Q: What does r2SCAN give for TiNb3Cu2 in P4mm?
A: The total magnetic moment is 0.00 μB/formula unit.

Q: What does r2SCAN give for AgAu5Ge in P4/mmm?
A: The total magnetic moment is 0.00 μB/formula unit.

Task: estimate the PBEsol result for cubic Fe₇Mn in Im3̄m, cubic.
Answer: total magnetic moment 15.69 μB/formula unit

Q: What does r2SCAN+rVV10 give for triclinic Br₆SiYb in P1̄, triclinic (remark: the magnetic order is undecided)?
A: The total magnetic moment is 0.50 μB/formula unit.

Task: estimate the r2SCAN+rVV10 result for monoclinic S₅Sn₂Tl₂ in C2/c, monoclinic.
Answer: total magnetic moment 0.00 μB/formula unit

Q: What does HSE12 give for monoclinic As₂Gd₆PSb₃ in C2/m, monoclinic (remark: another spin order may be lower)?
A: The total magnetic moment is 42.04 μB/formula unit.

Q: What does r2SCANh give for tetragonal As₂FeIn₂O₁₀RuTh₄ in P4̄m2, tetragonal (remark: the magnetic order is undecided)?
A: The total magnetic moment is 0.00 μB/formula unit.

Task: estimate the r2SCAN result for cubic AlGaNb₆ in Pm3̄, cubic.
Answer: total magnetic moment 0.00 μB/formula unit